NbNiZn in P63/mmc; r2SCAN meta-GGA; Nb 4d projected DOS at the Fermi level (states/eV per Nb atom) 0.58; Ni 3d projected DOS at the Fermi level (states/eV per Ni atom) 0.25; Zn 3d projected DOS at the Fermi level (states/eV per Zn atom) 0.011